When lutetium tantalate (space group I41/a) is calculated with r2SCAN, the unit cell volume is 286.3 Å³ and the number of formula units Z is 4.

When Ca2O6Sc3 (space group C2/m) is calculated with r²SCAN+D3(BJ)-ATM, the conventional cell volume is 279.9 Å³ and the number of formula units Z is 2.

When In4O9Sr3 (space group R32) is calculated with PBEsol, the volume of the unit cell (hexagonal axes) is 699.7 Å³ and the number of formula units Z is 3.

When AuBi2CuMg2 (space group Pm) is calculated with r2SCAN, the cell volume is 552.2 Å³ and the number of formula units Z is 4.

When IrK4O5 (space group I4) is calculated with r2SCAN, the volume of the unit cell is 347.8 Å³, the number of atoms in the cell is 20 and the volume per atom is 17.39 Å³.

We ran PBEsol on rock salt sodium chloride and found that its volume of the unit cell (8 atoms) is 176.6 Å³ and its volume per atom is 22.08 Å³.

We ran PET-OMat-S (machine-learned potential) on Na2Sb2Se3Te (space group Pm) and found that its conventional cell volume is 223.9 Å³, its number of formula units Z is 1 and its volume per atom is 27.99 Å³.

We ran HSE06 on HfZrNiGa3 (space group R3m) and found that its cell volume V (hexagonal axes) is 288.7 Å³ and its number of atoms in the cell is 18.

When Sr2HfTe4 (space group Pbam) is calculated with r²SCAN+rVV10, the unit-cell volume (Z = 2) is 484.4 Å³.

When Br4Cs2I2Sn (space group I4/mmm) is calculated with LDA, the cell volume V is 636.4 Å³, the number of formula units Z is 2 and the volume per atom is 35.36 Å³.

When Pt7Zr (space group I4/mmm) is calculated with PBEsol, the volume of the unit cell is 248.1 Å³, the number of formula units Z is 2 and the volume per atom is 15.51 Å³.

When Ca4NaNb3S12 (space group P21/c) is calculated with r2SCAN, the unit cell volume (80 atoms) is 2201 Å³.

When GdKTe4 (space group P4/nbm) is calculated with r²SCAN+rVV10, the cell volume is 405.5 Å³ and the number of atoms in the cell is 12.

We ran BLYP on PtZnZr4 (space group Cmmm) and found that its unit cell volume (12 atoms) is 253.2 Å³.

We ran PET-OMat-S (machine-learned potential) on cubic gallium nitride and found that its unit-cell volume (8 atoms) is 94.05 Å³.

When V3Si5Ge (space group C2) is calculated with PBEsol, the unit cell volume (Z = 2) is 229.2 Å³ and the volume per atom is 12.73 Å³.

We ran r²SCAN+rVV10 on InOBr (space group Pmmn) and found that its unit cell volume (6 atoms) is 127.4 Å³.

When Au2LaMg2Zn2 (space group R-3m) is calculated with r2SCAN, the volume of the unit cell (hexagonal axes) is 440.2 Å³ and the number of formula units Z is 3.

When N4Sc2Zr3 (space group P-3m1) is calculated with SevenNet-0 (machine-learned potential), the volume of the conventional unit cell is 119.3 Å³ and the number of atoms in the cell is 9.

When C3MnN3Na (space group R-3) is calculated with r2SCAN, the unit-cell volume (hexagonal axes, Z = 6) is 698.4 Å³ and the volume per atom is 14.55 Å³.

We ran LDA on ScIn2GaO6 (space group R3) and found that its unit-cell volume (hexagonal axes) is 341.4 Å³, its number of formula units Z is 3 and its volume per atom is 11.38 Å³.

When AsFe2Ni10P (space group I4/mmm) is calculated with r2SCAN, the volume of the conventional unit cell (28 atoms) is 322.8 Å³.

We ran r2SCAN on NiPt (space group I41/amd) and found that its unit cell volume is 105.2 Å³, its number of atoms in the cell is 8 and its volume per atom is 13.15 Å³.

When BaO6SrZr2 (space group I-42m) is calculated with HSE06, the cell volume V (20 atoms) is 285.4 Å³.

When D022 TaAl3 (space group I4/mmm) is calculated with PET-OMAD-S (machine-learned potential), the unit cell volume (8 atoms) is 124.6 Å³.

We ran HSE06 on CN5Zr6 (space group P-3m1) and found that its cell volume V is 144.6 Å³, its number of formula units Z is 1 and its volume per atom is 12.05 Å³.

We ran r2SCAN on Sc4Rh2PdAu (space group R-3m) and found that its unit cell volume (hexagonal axes) is 422.9 Å³ and its number of formula units Z is 3.

We ran LDA on ordered Al0.5Ga0.5As (space group Pmc21) and found that its conventional cell volume is 178.1 Å³, its number of atoms in the cell is 8 and its volume per atom is 22.27 Å³.

When Fe2Si2Zr (space group I4/mmm) is calculated with r²SCAN+rVV10, the volume of the conventional unit cell is 135.1 Å³ and the number of formula units Z is 2.

We ran PBEsol on ordered Sc0.5Al0.5N (space group Pmmn) and found that its unit cell volume is 78.31 Å³ and its number of atoms in the cell is 8.

When H2ICl2 (space group C2/c) is calculated with r²SCAN+rVV10, the unit-cell volume (Z = 4) is 520.8 Å³.

When δ-titanium hydride is calculated with PET-OMAD-S (machine-learned potential), the volume of the unit cell is 83.71 Å³ and the number of atoms in the cell is 12.